{"formula": "LaPt2SbAs", "sg": "P4/nmm", "xc": "DFT-HSE06", "formation enthalpy [eV/atom]": -1.1}